Re3Pd intermetallic (Pm-3m, #221) by DFT (r2SCAN) -> volume of the unit cell 58.20 Å³, number of formula units Z 1
NpAsS (P4/nmm, #129) by DFT (PBEsol) -> volume of the conventional unit cell 114.3 Å³, number of atoms in the cell 6
Zn5HgS4Te2 (R3, #146) by DFT (r2SCAN) -> conventional cell volume (hexagonal axes) 838.9 Å³, number of atoms in the cell 36
AlTiPt6 intermetallic (P4/mmm, #123) by DFT (r2SCAN) -> cell volume (Z = 1) 119.1 Å³
Pd2AgZn intermetallic (Fm-3m, #225) by GAM -> conventional cell volume 261.1 Å³, number of atoms in the cell 16
LuOsBe intermetallic (P63/mmc, #194) by DFT (r2SCAN) -> cell volume V 98.34 Å³, number of formula units Z 2
LaNiO3 (lanthanum nickel oxide) (Imma, #74) by PET-OMat-S (machine-learned potential) -> cell volume (20 atoms) 234.6 Å³
MgPt2In3 intermetallic (R3m, #160) by PET-OMat-S (machine-learned potential) -> unit cell volume (hexagonal axes, 18 atoms) 399.1 Å³
RhNi2Ag3 (P4/mmm) by hybrid DFT (HSE06) (remark: doubtful) -> unit cell volume 92.41 Å³, number of atoms in the cell 6, volume per atom 15.40 Å³
ZnO (zinc oxide) (P3m1, #156) by DFT (r2SCAN) -> unit-cell volume 236.0 Å³, number of formula units Z 10, volume per atom 11.80 Å³
AgTcO4 (I41/a) by DFT (LDA) -> unit cell volume 292.4 Å³, number of formula units Z 4
C14 Al2Hf (P63/mmc, #194) by PET-OMat-S (machine-learned potential) -> conventional cell volume (12 atoms) 207.7 Å³
Cu4Al3Te7 (copper aluminum telluride) (C2, #5) by DFT (r2SCAN) -> cell volume (Z = 2) 757.7 Å³
CrMoO4 (chromium molybdenum oxide) (Pm, #6) by r2SCAN+U -> conventional cell volume 202.0 Å³, number of atoms in the cell 18
Cd2Cs4SeS3 (Cm, #8) by MACE-MPA-0 (machine-learned potential) -> unit cell volume 741.0 Å³, number of formula units Z 2, volume per atom 37.05 Å³
YAl2 intermetallic (P63/mmc, #194) by DFT (r2SCAN) -> unit cell volume (Z = 4) 242.6 Å³
ordered GeS0.5Se0.5 (R-3m, #166) by DFT (PBE) -> unit-cell volume (hexagonal axes) 256.4 Å³, number of atoms in the cell 12
Ag3AuSb4Te4 (Cm) by DFT (r2SCAN) -> conventional cell volume 694.2 Å³, number of atoms in the cell 24
TiIrSi (Pnma) by DFT (r2SCAN) -> unit cell volume 174.0 Å³, number of formula units Z 4
Hf4SnS8Te2 (P3m1) by rVV10 -> volume of the unit cell 369.5 Å³, number of atoms in the cell 15, volume per atom 24.64 Å³
KBi2O4 (potassium bismuth oxide) (R32, #155) by r2SCAN+rVV10 -> volume of the unit cell (hexagonal axes) 873.6 Å³, number of atoms in the cell 42
Cu3Au3As2 (copper gold arsenide) (Fmmm, #69) by DFT (r2SCAN) -> unit-cell volume 835.6 Å³, number of formula units Z 4
Li2TaO3 (C2) by DFT (r2SCAN) -> cell volume V (144 atoms) 1325 Å³, volume per atom 9.200 Å³
Mg5In4 intermetallic (P63/mcm, #193) by DFT (r2SCAN) -> unit cell volume (Z = 2) 416.5 Å³, volume per atom 23.14 Å³
InAlO3 (Imma) by CHGNet 0.3.0+D3(BJ) (machine-learned potential) -> unit cell volume (Z = 4) 202.5 Å³, volume per atom 10.12 Å³
KFeI4 (potassium iron iodide) (P4/nbm, #125) by r2SCAN+rVV10 -> unit-cell volume (12 atoms) 497.6 Å³
ZrSeH2 (R3m, #160) by DFT (r2SCAN) -> conventional cell volume (hexagonal axes) 148.3 Å³, number of atoms in the cell 12, volume per atom 12.36 Å³
CuCsBrF2 (Cmcm, #63) by DFT (r2SCAN) -> unit-cell volume 434.2 Å³, number of atoms in the cell 20
LiMg2In2 intermetallic (Cmmm, #65) by DFT (r2SCAN) -> cell volume (Z = 4) 430.8 Å³
In2AlAsN2 (Cm) by PET-MAD-S 1.6 (machine-learned potential) -> cell volume 404.6 Å³, number of formula units Z 4
Pb4SSeTe2 (P3m1, #156) by DFT (PBE) -> unit cell volume 641.6 Å³, number of formula units Z 2, volume per atom 40.10 Å³
Be (P63/mmc, #194) by DFT (PBE) -> unit-cell volume 16.01 Å³, number of atoms in the cell 2